Calculated properties

## In₀.₅₆₂₅Ga₀.₄₃₇₅As₀.₆₂₅Sb₀.₃₇₅/AlSb interface on a (001) InAs substrate
HSE06 + SOC results
conduction-band offset (AlSb minus In₀.₅₆₂₅Ga₀.₄₃₇₅As₀.₆₂₅Sb₀.₃₇₅): 1.081 eV
valence-band offset (In₀.₅₆₂₅Ga₀.₄₃₇₅As₀.₆₂₅Sb₀.₃₇₅ minus AlSb): 0.110 eV
calculated band gap Eg of In₀.₅₆₂₅Ga₀.₄₃₇₅As₀.₆₂₅Sb₀.₃₇₅: 0.228 eV
calculated band gap Eg of AlSb: 1.419 eV

## Ti₆Ga₂O (space group Fm3̄m)
DFT-r2SCAN results
atomic volume: 14.8 Å3/atom